First-principles data

Sn$_7$Co$_{16}$Fe$_8$B [No. 225] by r2SCAN meta-GGA → D$_{calc}$ 9.07 g/cm^3, signed distance to the hull of all other phases (positive above) 114 meV/atom, cohesion energy 4.45 eV/atom, DOS(E$_F$) 0.14 per eV per atom
C$_3$H$_5$N$_3$S [No. 14] by r2SCAN+rVV10 → mean Bader atomic volume of carbon 8.6 Å3, mean Bader atomic volume of hydrogen 5.2 Å3, mean Bader atomic volume of nitrogen 15.3 Å3, mean Bader atomic volume of sulfur 26.8 Å3
2D heterostructure HfSSe/InSe by r2SCAN+rVV10 with HSE06 band edges (remark: this method failed a lab check: barrier for holes) → valence band discontinuity ΔE$_v$ (positive if higher in InSe) -0.279 eV
Sr$_6$Se$_5$S [No. 12] by r2SCAN+rVV10 → computed E$_g$^dir 3.09 eV